Calculated properties

CsCaYBr6 (P-31c) by r2SCAN+rVV10 → energy above hull 29 meV/atom, cohesive energy 3.98 eV/atom, density 3.39 g/cm³
Sr2AcNpN4 (P2/m) by r2SCAN → net magnetic moment 0.00 μB per atom